Simulation summary

formula; space group; theory; result
orthorhombic Sc2GaAs; Cmcm, #63; r2SCAN; "average QTAIM charge of Sc 1.59 e; average QTAIM charge of Ga -1.39 e; average QTAIM charge of As -1.79 e"
tetragonal Hf3In; I4/mmm, #139; r2SCAN; "average QTAIM charge of Hf 0.41 e; average QTAIM charge of In -1.24 e"
tetragonal TaNb4Zn; P4/mmm, #123; r2SCAN; "average QTAIM charge of Ta -0.04 e; average QTAIM charge of Nb 0.19 e; average QTAIM charge of Zn -0.71 e"
trigonal ZrPoS; P3m1, #156; r2SCAN+rVV10; "average QTAIM charge of Zr 1.87 e; average QTAIM charge of Po -0.68 e; average QTAIM charge of S -1.19 e"
monoclinic Cr4Rh2Ir3; C2/m, #12; r2SCAN; "average QTAIM charge of Cr 0.91 e; average QTAIM charge of Rh -0.53 e; average QTAIM charge of Ir -0.86 e"
Rb3Y2NpSe6; C2/m; r2SCAN+rVV10; "average QTAIM charge of Rb 0.79 e; average QTAIM charge of Y 1.98 e; average QTAIM charge of Np 1.81 e; average QTAIM charge of Se -1.35 e"
hexagonal ScCr2B6; P6/mmm, #191; r2SCAN; "average QTAIM charge of Sc 1.55 e; average QTAIM charge of Cr 1.09 e; average QTAIM charge of B -0.62 e"
hexagonal Tb3Co11B4; P6/mmm, #191; r2SCAN; "average QTAIM charge of Tb 1.50 e; average QTAIM charge of Co -0.23 e; average QTAIM charge of B -0.50 e"
tetragonal BaZnAsF; P4/nmm, #129; r2SCAN; "average QTAIM charge of Ba 1.56 e; average QTAIM charge of Zn 0.53 e; average QTAIM charge of As -1.23 e; average QTAIM charge of F -0.86 e"
tetragonal CH5B9Br5Cs; P4/nmm, #129; r2SCAN+rVV10; "average QTAIM charge of Cs 0.87 e; average QTAIM charge of B 0.76 e; average QTAIM charge of C -2.36 e; average QTAIM charge of H -0.45 e; average QTAIM charge of Br -0.63 e"
rhombohedral LaY4Al2; R-3m, #166; r2SCAN; "average QTAIM charge of La 0.96 e; average QTAIM charge of Y 0.78 e; average QTAIM charge of Al -2.04 e"
MnPt5; C2/m; r2SCAN; "average QTAIM charge of Mn 1.12 e; average QTAIM charge of Pt -0.22 e"
tetragonal silicon diselenide; P-4m2, #115; r2SCAN+rVV10; "average QTAIM charge of Si 2.15 e; average QTAIM charge of Se -1.07 e"
orthorhombic SrLaMg6; Amm2, #38; r2SCAN; "average QTAIM charge of Sr 1.18 e; average QTAIM charge of La 0.78 e; average QTAIM charge of Mg -0.33 e"
monoclinic Rb3Ca2PaSe6; C2/m, #12; r2SCAN+rVV10; "average QTAIM charge of Rb 0.79 e; average QTAIM charge of Ca 1.50 e; average QTAIM charge of Pa 2.21 e; average QTAIM charge of Se -1.26 e"
triclinic Ga3Al2; P-1, #2; r2SCAN; "average QTAIM charge of Ga -0.40 e; average QTAIM charge of Al 0.61 e"